BaHgO2 in R-3m / HSEsol / volume of the unit cell (hexagonal axes): 277.0 Å³ / number of atoms in the cell: 12
Co7Ni3 in C2/m / PBEsol / unit-cell volume: 207.9 Å³ / number of atoms in the cell: 20
rhombohedral ordered Mg0.8Cd0.2S in R3m / TM / unit cell volume (hexagonal axes): 687.1 Å³ / number of atoms in the cell: 30 / volume per atom: 22.90 Å³
tetragonal cuprous oxide (Cu2O) in I4_1/amd / r2SCAN / volume of the unit cell (Z = 4): 139.1 Å³
hexagonal Cd4Ga2O7 in P6_3/mmc / PET-OMat-S (machine-learned potential) / unit cell volume (Z = 2): 372.6 Å³
monoclinic Li2SnSiS4 in Cm / r2SCAN / unit cell volume (16 atoms): 336.2 Å³
TiTaPt2AlCu3 in Pmm2 / PET-OMat-S (machine-learned potential) / cell volume (8 atoms): 116.0 Å³
tetragonal ZnAlInSiN4 in I-4 / SG4 / unit cell volume (16 atoms): 182.2 Å³ / volume per atom: 11.39 Å³
monoclinic Sn2C3Si3 in Cm / PBEsol / unit cell volume: 242.5 Å³ / number of atoms in the cell: 16 / volume per atom: 15.15 Å³
orthorhombic SrYCo4C4 in F222 / PBEsol / unit cell volume (Z = 4): 448.7 Å³
monoclinic Cd5ZnSe3Te3 in Cm / PBEsol / volume of the unit cell (24 atoms): 722.1 Å³ / volume per atom: 30.09 Å³
gillespite-type SrCrSi4O10 / r2SCAN+U / unit cell volume: 871.0 Å³ / number of formula units Z: 4
monoclinic C4H10N2S4 in P2_1/c / rVV10 / volume of the unit cell: 494.5 Å³ / number of atoms in the cell: 40
cubic Ni4TiGe3 in Im-3m / r2SCAN / volume of the conventional unit cell (16 atoms): 200.1 Å³ / volume per atom: 12.51 Å³
Ti3NbO8 in P-4m2 / PBEsol / cell volume (12 atoms): 118.2 Å³
Sn2OFBr in Cmme / SevenNet-l3i5 (machine-learned potential) / unit-cell volume: 427.5 Å³ / number of atoms in the cell: 20 / volume per atom: 21.37 Å³
rocksalt indium phosphide in Fm-3m / LDA / cell volume V: 159.5 Å³ / number of atoms in the cell: 8
orthorhombic Hg4SSeTe2 in Amm2 / optB88-vdW / cell volume V: 519.6 Å³ / number of formula units Z: 2
NiAlGe2 in P-3m1 / r2SCAN / unit-cell volume: 1381 Å³ / number of formula units Z: 20
rhombohedral HgZnS2 in R3m / PET-OMat-S (machine-learned potential) / cell volume V (hexagonal axes): 281.0 Å³ / number of formula units Z: 3 / volume per atom: 23.42 Å³
Sc4IrPt6Ga6 in Im-3m / r2SCAN / unit cell volume: 555.2 Å³ / number of atoms in the cell: 34
trigonal Rb3CaPb2Br9 in P-3m1 / r2SCAN+rVV10 / unit cell volume (15 atoms): 585.6 Å³
monoclinic In7AlN7As in Pm / r2SCAN / volume of the unit cell (16 atoms): 259.4 Å³ / volume per atom: 16.21 Å³
GeSiS4 in P-4m2 / r2SCAN+rVV10 / unit cell volume: 129.1 Å³ / number of formula units Z: 1 / volume per atom: 21.52 Å³